Computed values

1. monoclinic Sn$_2$Ge$_2$S$_3$Se (Cm, No. 8), biaxial ε$_∥$ = -2%, (001) plane: DFT (r2SCAN) (remark: doubtful: it relaxed to a cell whose proportions differ from the given one's by over 8%) softest optical mode frequency at q = 0 (negative if unstable) 58.08 cm⁻¹
2. Fm-3m NdTe(100) on P42/mnm FeGa3(001): r2SCAN+rVV10 (remark: this method failed a lab check: work of separation) work of separation 1.43 J/m²